Task: estimate the r2SCAN meta-GGA result for Sr2ZnRuO6 (I4/m).
Answer: enthalpy of formation -2.1 eV atom⁻¹

Q: What does r²SCAN+U give for MoV3O6 (R3, rhombohedral)?
A: The incompressibility is 216 GPa.

Q: What does r2SCAN meta-GGA give for Heusler GaTaCo2?
A: The crystallographic density D_x is 11.87 g/cm^3, the E_hull (compound itself excluded from the hull) is -112 meV atom⁻¹, the cohesive energy E_c is 5.40 eV atom⁻¹ and the DOS at the Fermi level is 0.18 per eV per atom.

Q: What does r²SCAN+rVV10 give for C12H17N3O3 (P-1, triclinic)?
A: The ΔE_hull is 226 meV atom⁻¹, the cohesive energy E_c is 4.63 eV atom⁻¹ and the crystallographic density D_x is 1.41 g/cm^3.

Task: estimate the r²SCAN+rVV10 result for fluorite-type NiSi2 (110) grown on tetragonal MgF2 (110) (remark: this method failed a lab check: work of separation).
Answer: W_sep 0.35 J/m2

Task: estimate the r²SCAN+U result for Na2VO(P2O7) (P4bm).
Answer: in-plane electron effective mass m*_ab 17 m₀

Q: What does r²SCAN+D3(BJ) give for TeAsCl (P63mc) (+2.4% uniaxial strain along [1-100], other dimensions held)?
A: The minimum optical phonon frequency ω_min at the Γ point (imaginary modes negative) is 22.84 cm^-1.

Q: What does v2-sregTM give for NiRh2YB (P2/m, monoclinic)?
A: The density of states N(E) averaged over approximately E_F ± 0.4 eV is 0.147 states/eV per atom.

Task: estimate the r2SCAN meta-GGA result for Ru5Nb2YB2 (Cmmm, orthorhombic).
Answer: (ρλ)_max (worst transport axis) 32.3 ×10⁻¹⁶ Ω m²

Task: estimate the r²SCAN+U result for K3PuO4(OH)2·2H2O (P21/c).
Answer: mean atoms-in-molecules (AIM) charge on K 0.88 e, mean atoms-in-molecules (AIM) charge on Pu 2.78 e, mean atoms-in-molecules (AIM) charge on O -1.13 e and mean atoms-in-molecules (AIM) charge on H 0.60 e

Q: What does r2SCAN meta-GGA give for neutral zirconium on the aluminum site in AlGaZr4 (P4/mcc, tetragonal) (24-atom cell)?
A: The average outward displacement of the defect's nearest neighbors is 0.054 Å and the maximum host-atom displacement Δr_max is 0.075 Å.

Task: estimate the r²SCAN with spin–orbit coupling result for negative charge carriers (e⁻) in YBiP2O8 (I-4m2, tetragonal).
Answer: highest power factor normalised by the relaxation time at 300 K 12 ×10¹⁰ W/(m K² s), highest power factor normalised by the relaxation time at 600 K 27 ×10¹⁰ W/(m K² s) and highest power factor normalised by the relaxation time at 900 K 34 ×10¹⁰ W/(m K² s)

Task: estimate the HSE06 hybrid DFT result for Ag4ScMg (F-43m, cubic).
Answer: enthalpy of formation -0.1 eV atom⁻¹

Task: estimate the r2SCAN meta-GGA result for Ba2B2O5 (P21/c, monoclinic).
Answer: electron DOS mass m_de 0.55 m₀, effective density of states in the conduction band at 300 K 1e+19 cm⁻³, spacing of the two lowest CBs 0.33 eV, m_h 5.5 m₀, hole density-of-states effective mass 6.2 m₀ and effective density of states at the valence band edge at 300 K 3.9e+20 cm⁻³

Task: estimate the r²SCAN+rVV10 result for C6H6N4O8 (P-1, triclinic).
Answer: ΔE_hull 562 meV atom⁻¹, cohesive energy E_c 4.57 eV atom⁻¹ and crystallographic density D_x 2.11 g/cm^3

Q: What does r2SCAN meta-GGA give for Au4Pd5Fe (P4/mmm, tetragonal)?
A: The maximum spin moment within an atomic sphere is 3.44 Bohr magnetons.

Q: What does r²SCAN+rVV10 give for LaTl3Br6 (P21/c, monoclinic)?
A: The mean atoms-in-molecules (AIM) charge on Tl is 0.70 e, the mean atoms-in-molecules (AIM) charge on La is 2.00 e and the mean atoms-in-molecules (AIM) charge on Br is -0.68 e.

Task: estimate the r2SCAN meta-GGA result for Zn5Fe4 (I4/mmm, tetragonal).
Answer: stiffness coefficient c11 176 GPa, stiffness coefficient c12 86.6 GPa, stiffness coefficient c13 116 GPa, stiffness coefficient c33 144 GPa, stiffness coefficient c44 83.5 GPa and stiffness coefficient c66 79.0 GPa

Q: What does r²SCAN with spin–orbit coupling give for ZnP2 (Pna21, orthorhombic)?
A: The intrinsic carrier concentration at 900 K is 8.2e+15 cm⁻³.

Task: estimate the r²SCAN+rVV10 result for MgNaRb2Br5 (Cmc21, orthorhombic).
Answer: enthalpy of formation -1.8 eV atom⁻¹

Task: estimate the r2SCAN meta-GGA result for InZnY (P63mc, hexagonal).
Answer: shear modulus μ 54.8 GPa, Young modulus 131 GPa, Poisson coefficient 0.19, crystallographic density D_x 6.59 g/cm^3, incompressibility K 70.4 GPa and universal elastic anisotropy (A_U) 0.15

Q: What does r2SCAN meta-GGA give for InPtSi (P4/nmm, tetragonal)?
A: The incompressibility is 134 GPa.

Experimentally, SnO (P4/nmm) has a Debye temperature of 245 K.
Q: What does r²SCAN+rVV10 give for alpha-SnO (P4/nmm)?
A: The mean phonon frequency is 251 cm^-1, the Debye temperature from the mean lattice vibrational frequency is 481 K, the width of the widest forbidden frequency range between phonon bands is 0 cm^-1, the zero-point energy is 46.6 meV atom⁻¹ and the isochoric specific heat capacity (298 K) is 0.319 kJ/(kg K).

Task: estimate the DFT (PBEsol) result for Pd5Mg2P2 (P4/mmm, tetragonal).
Answer: enthalpy of formation -0.7 eV atom⁻¹